compound & symmetry & method & result \\
\hline
Ga$_2$PdRhTi$_2$ & P$\bar{6}$m2 & vdW-DF3-opt1 & cell volume V 87.19 Å³; number of formula units Z 1 \\
TiP & Fm$\bar{3}$m & HISS & cell volume V 119.5 Å³; number of formula units Z 4; volume per atom 14.93 Å³ \\
Sn$_3$Al$_4$La$_2$Si & Amm2 & HSE12s+SOC & cell volume V 471.6 Å³; number of formula units Z 2 \\
BaSb$_2$B$_2$O$_7$ & R32 & DFT-r2SCAN & cell volume V (hexagonal axes, Z = 3) 497.9 Å³; volume per atom 13.83 Å³ \\
Cd6TiO8 & Fm-3m & SevenNet-0 (machine-learned potential) & cell volume V 839.0 Å³; number of atoms in the cell 60 \\
SnCu$_4$S$_4$ & Pnma & DFT-r2SCAN & cell volume V (Z = 4) 658.1 Å³ \\
C40 NbSi2 & P6222 & BLYP & cell volume V 139.5 Å³; number of atoms in the cell 9; volume per atom 15.50 Å³ \\
TiLiCl$_3$ & R32 & r²SCAN+U+rVV10 & cell volume V (hexagonal axes, 30 atoms) 612.0 Å³ \\
Ti2SiO6 & C2 & MACE-MPA-0 (machine-learned potential) & cell volume V (18 atoms) 311.2 Å³ \\
Ga$_2$Pd$_2$Ca$_3$ & Pbcm & DFT-PBEsol & cell volume V (Z = 4) 616.6 Å³ \\
RaTe$_2$ & C2/c & r²SCAN+rVV10 & cell volume V 518.3 Å³; number of formula units Z 4; volume per atom 43.19 Å³ \\
wurtzite ZnS & P6$_3$mc & DFT-PBEsol & cell volume V 76.83 Å³; number of formula units Z 2 \\
NbCO4 & Cmm2 & DFT-PBE & cell volume V 382.1 Å³; number of formula units Z 4 \\
ZnPb4S5 & R-3m & DFT-PBEsol & cell volume V (hexagonal axes, Z = 3) 705.3 Å³; volume per atom 23.51 Å³ \\
InPt$_3$Nb$_{12}$ & Pmmm & DFT-r2SCAN & cell volume V 281.9 Å³; number of formula units Z 1 \\
beta-GaAlO$_3$ & - & PET-MAD-S 1.6 (machine-learned potential) & cell volume V (Z = 4) 200.2 Å³; volume per atom 10.01 Å³ \\